Simulation summary

Within DFT (r2SCAN), La₅Pb₃As (P6₃/mcm) is found to have a fraction of incident sunlight absorbed by an opaque specimen of 54 %, a visible light transmission (VLT) through a 10 nm film of 27 %, a hyperbolic window width of 0.00 eV and an absorptive part ε2 of the interband dielectric function averaged from 800 to 2500 nm of 23. Within DFT (r2SCAN), HfNiIrGa (F-43m) is found to have a fraction of incident sunlight absorbed by an opaque specimen of 49 %, a visible light transmission (VLT) through a 10 nm film of 33 % and an absorptive part ε2 of the interband dielectric function averaged from 800 to 2500 nm of 54.